Computed values

We ran DFT-PBEsol on a Sn dopant on a Ga site (next to 8 Ga and 4 Mg) in MgGa₆Al in No. 123 (4.17% Sn) and found that its density of states N(E) averaged over approximately EF ± 0.4 eV is 0.373 states/eV per atom. We ran DFT-r2SCAN on HfMnIr2 in P4/mmm and found that its K0 is 220 GPa. We ran r²SCAN+rVV10 on Ba₂GaSbN in No. 11 and found that its plasma frequency is 2.14 eV, its rms band velocity at the Fermi level is 3.54 ×10⁵ m/s, its ρλ is 40.9 ×10⁻¹⁶ Ω m², its ωp,min is 1.01 eV, its maximum plasma frequency is 3.17 eV and its electrical resistivity times electron mean free path (ρ·λ) for transport along the best axis is 18.7 ×10⁻¹⁶ Ω m². When olivine-type NiPO₄ is calculated with DFT-HSE06, the calculated bandgap energy is 0.18 eV. We ran DFT-HSE06 on Rb₃AuHCl in No. 11 and found that its calculated bandgap energy is 3.18 eV. We ran DFT-r2SCAN on Cr at infinite dilution in ordered Sn₀.₂₅Ge₀.₇₅ in No. 115 (remark: it replaces Ge) and found that its solution energy referenced to the solute chemical potential at saturation is 1.47 eV, its relaxation volume ΔV_rel is 0.3 Å³ per solute atom and its impurity magnetic moment is 3.1 Bohr magnetons. We ran r²SCAN with HSE06 band edges on interstitial H in Ag2MgSiS4 in I-4 (in the growth that favours it most) and found that its defect formation enthalpy with the Fermi energy at midgap is 1.69 eV. When Na4Se3S in P3m1 is calculated with DFT-r2SCAN, the conduction-band density-of-states effective mass is 0.41 mₑ, the effective conduction band density of states (300 K) is 6.6e+18 per cm³, the spacing of the two lowest CBs is 1.52 eV, the effective mass (holes) is 1.9 mₑ, the density of states effective mass of holes is 4.2 mₑ and the NV (300 K) is 2.2e+20 per cm³. When AgGa₅Se₄S₄ in No. 111 is calculated with DFT-r2SCAN, the per-axis rms displacement of Ag atoms from equilibrium at 0 K is 0.052 angstrom, the per-axis rms displacement of Ga atoms from equilibrium at 0 K is 0.044 angstrom, the per-axis rms displacement of Se atoms from equilibrium at 0 K is 0.045 angstrom and the per-axis rms displacement of S atoms from equilibrium at 0 K is 0.051 angstrom. We ran DFT-r2SCAN on NaLiCe2S4 in Imma and found that its effective mass of electrons is 0.89 mₑ. We ran r²SCAN+rVV10 on GeAs4Se8 in F-43m and found that its average Bader volume per Ge atom is 16.5 Å3, its average Bader volume per As atom is 17.6 Å3 and its average Bader volume per Se atom is 30.4 Å3. When electron transport in Cs₃TiF₇ in No. 127 is calculated with r²SCAN + SOC (remark: The electrons are so heavy that they may hop rather than move in bands, which the calculation assumes), the highest power factor normalised by the relaxation time at 300 K is 0.82 ×10¹⁰ W/(m K² s), the highest power factor normalised by the relaxation time at 600 K is 0.45 ×10¹⁰ W/(m K² s) and the highest power factor normalised by the relaxation time at 900 K is 0.30 ×10¹⁰ W/(m K² s). When the 121Sb Mössbauer parameters of Ti₅MnSb₂ in No. 140 is calculated with DFT-r2SCAN, the antimony isomer shift referenced to InSb is 2.08 mm/s, the nuclear quadrupole coupling constant of antimony is -5.90 mm/s, the electric field gradient Vzz at Sb is 13.5 ×10²¹ V/m² and the antimony electric field gradient (EFG) asymmetry parameter is 0.93. We ran DFT-r2SCAN on SmFeSi in No. 129 and found that its ħω_p (intraband, unscreened) is 1.96 eV, its lowest plasmon frequency is 15.71 eV, its opaque-surface solar absorptance α_sol is 49 %, its daylight transmittance of a 10 nm film is 36 % and its average imaginary part of the interband relative permittivity (800–2500 nm) is 31. We ran DFT-r2SCAN on TaRu in No. 65 and found that its electric field gradient Vzz at Ta is 1.09 ×10²¹ V/m², its tantalum electric field gradient (EFG) asymmetry parameter is 0.95, its magnitude of CQ(Ta) is 83.8 MHz, its maximum tantalum nuclear quadrupole resonance (NQR) frequency is 16.2 MHz, its electric field gradient Vzz at Ru is -1.76 ×10²¹ V/m² and its ruthenium electric field gradient (EFG) asymmetry parameter is 0.26. We ran DFT-HSE06 on MnFeP4O12 in C2/c and found that its max. abs. magnetic moment per Mn atom (within atomic spheres) is 4.23 Bohr magnetons and its max. abs. magnetic moment per Fe atom (within atomic spheres) is 3.47 Bohr magnetons. When ZrRuIr₂ in No. 123 is calculated with DFT-r2SCAN, the N(EF) is 1.02 per eV per atom. When a-Zn₀.₅₃In₀.₂₂Ga₀.₁₆Sn₀.₀₉O₁.₂₈ is calculated with r²SCAN+rVV10 (remark: a learned potential made the glass; this method failed its lab check; its conductivities tend to be low), the thermal conductivity at 300 K from Allen-Feldman theory is 0.776 W m⁻¹ K⁻¹ and the thermal diffusivity α at 300 K is 0.296 mm²/s. When PtSe₂ (0001) grown on Sc₂Se₃ (001) is calculated with r²SCAN+rVV10, the shortest interfacial contact distance is 2.97 angstrom and the interface dipole (ID) is -0.0586 eV. When Y₃Mg₉Ag₂ in No. 71 is calculated with DFT-r2SCAN (remark: metallic, and in good metals electrons carry most of the heat), the Pugh's ratio B/G is 2.90, the longitudinal speed of sound is 4.47 km/s, the transverse speed of sound is 2.18 km/s, the vm is 2.45 km/s, the ΘD is 253 K and the lower limit of lattice thermal conductivity is 0.59 W m⁻¹ K⁻¹. We ran r²SCAN+DMFT at 600 K with a fixed double counting, paramagnetic on Ti₈C₅ in No. 166 and found that its gap in the paramagnetic DMFT spectral function is 0.0 eV, its DFT+DMFT mass enhancement factor is 1.13, its DMFT-calculated electronic heat capacity coefficient per f.u. is 6.9 mJ/(mol K²), its largest instantaneous local magnetic moment along one axis from DMFT is 1.54 Bohr magnetons and its max. long-lived local moment mz (DMFT, PM phase) is 0.08 Bohr magnetons. When Ba₄Ca₃ in No. 139 is calculated with DFT-r2SCAN, the C11 is 18.0 GPa, the C12 is 8.5 GPa, the C13 is 8.9 GPa, the C33 is 16.0 GPa, the C44 is 11.2 GPa and the C66 is 10.5 GPa. When the (1 0 0) facet of ordered Sn₀.₂Ge₀.₈ in No. 88 (9.2 Å film, hydrogen-capped) is calculated with DFT-HSE06, the conduction band minimum below the vacuum level is 3.04 eV. We ran r²SCAN+rVV10 on La₃GeN in No. 127 and found that its N(EF) is 0.60 per eV per atom. When Li₅Fe₇O₁₂ in No. 10 is calculated with r²SCAN+U, the highest magnetic moment on any atom is 4.01 Bohr magnetons, the μ_0M_s is 1.30 T and the E(lowest non-FM order) − E(FM) is -22 meV per magnetic atom. We ran DFT-PBEsol on Ta₃W₃Au₂ in No. 155 (1 + 1 superlattice) and found that its K0 is 250 GPa. When TaTe2 in Pnma is calculated with r²SCAN+rVV10, the electric field gradient Vzz at Ta is -9.69 ×10²¹ V/m², the tantalum electric field gradient (EFG) asymmetry parameter is 0.93, the magnitude of CQ(Ta) is 742 MHz and the maximum tantalum nuclear quadrupole resonance (NQR) frequency is 144 MHz. We ran r²SCAN+rVV10 on K₂SeI₂Br₄ in No. 87 and found that its ΔEf is -0.92 eV atom⁻¹. When LiH₂OCl in No. 51 is calculated with DFT-PBEsol, the calculated widest band gap in the vicinity of the Fermi level is 5.394 eV and the calculated highest occupied to lowest unoccupied eigenvalue gap is 5.394 eV. When an In vacancy in InGa₂Sb₃ in No. 9 (in the growth that favours it most) is calculated with r²SCAN+rVV10 with HSE06 band edges, the E_f(q = 0, EF = E_VBM) is 2.22 eV, the E_f(q = -1, EF = E_VBM) is 2.41 eV and the E_f(q = -3, EF = E_VBM) is 3.02 eV. We ran DFT-r2SCAN on Hf₂ZrZn in No. 10 and found that its average imaginary part of the interband relative permittivity (800–2500 nm) is 43. When Sr₆AmO₈ in No. 225 is calculated with DFT-r2SCAN, the NV (300 K) is 7.1e+19 per cm³, the energy separation to the next valence band of the same spin is 0.46 eV and the energy separation between the spin-up and spin-down valence-band maxima is 1.66 eV.